r²SCAN gives FeCo3Si8 (iron cobalt silicide) [Pm-3m] a principal plasma energy ratio ħω_p,mid/ħω_p,max of 1, a solar absorption efficiency of a flat surface of 40 %, a light transmittance τ_v of a layer of thickness 10 nm under daylight illumination of 60 %, a localized surface plasmon resonance quality factor −ε_1/ε_2 at 633 nm of 0.44, a reflectivity at 633 nm of 43 % and a reflectance difference between polarizations at 633 nm of 0 points.
r²SCAN gives Ca2NiSi [Pnma] (remark: only rough, in a semimetal) a principal plasma energy ratio ħω_p,mid/ħω_p,max of 0.39.
r²SCAN+rVV10 predicts that the Mo-Ru-Be compound MoRuBe [Pnma] has a principal plasma energy ratio ħω_p,mid/ħω_p,max of 0.81, a solar absorption efficiency of a flat surface of 38 %, a light transmittance τ_v of a layer of thickness 10 nm under daylight illumination of 8 %, a localized surface plasmon resonance quality factor −ε_1/ε_2 at 633 nm of 0.00, a reflectivity at 633 nm of 63 % and a reflectance difference between polarizations at 633 nm of 4 points.
r²SCAN predicts that Y4N3 (yttrium nitride) [R-3m] has a principal plasma energy ratio ħω_p,mid/ħω_p,max of 1, a solar absorption efficiency of a flat surface of 58 %, a light transmittance τ_v of a layer of thickness 10 nm under daylight illumination of 71 %, a localized surface plasmon resonance quality factor −ε_1/ε_2 at 633 nm of 0.28, a reflectivity at 633 nm of 38 % and a reflectance difference between polarizations at 633 nm of 25 points.
r²SCAN gives the Ta-W compound TaW2 [P63/mmc] a principal plasma energy ratio ħω_p,mid/ħω_p,max of 0.90, a solar absorption efficiency of a flat surface of 42 %, a light transmittance τ_v of a layer of thickness 200 nm under daylight illumination of 0.00 %, a localized surface plasmon resonance quality factor −ε_1/ε_2 at 555 nm of 0.00, a reflectivity at 555 nm of 54 % and a reflectance difference between polarizations at 555 nm of 1 points.
r²SCAN gives niobium monoarsenide [I41md] (remark: only rough, in a semimetal) a principal plasma energy ratio ħω_p,mid/ħω_p,max of 1.
r²SCAN predicts that Si2Te3 [R-3m] has a principal plasma energy ratio ħω_p,mid/ħω_p,max of 1, a solar absorption efficiency of a flat surface of 49 %, a localized surface plasmon resonance quality factor −ε_1/ε_2 at 1550 nm of 0.61, a reflectivity at 1550 nm of 64 % and a reflectance difference between polarizations at 1550 nm of 42 points.
r²SCAN gives La3SbSe2 [Immm] a principal plasma energy ratio ħω_p,mid/ħω_p,max of 0.98, a solar absorption efficiency of a flat surface of 58 %, a light transmittance τ_v of a layer of thickness 10 nm under daylight illumination of 60 %, a localized surface plasmon resonance quality factor −ε_1/ε_2 at 633 nm of 0.00, a reflectivity at 633 nm of 21 % and a reflectance difference between polarizations at 633 nm of 5 points.